{"compound": "BaLi₄Sb₂", "space_group": "R3̄m", "method": "HSE06", "volume of the unit cell (hexagonal axes, Z = 3) [Å³]": 515.0, "volume per atom [Å³]": 24.53}
{"compound": "CdSnZn2Te4", "space_group": "C2/m", "method": "r²SCAN", "volume of the unit cell (Z = 2) [Å³]": 424.2}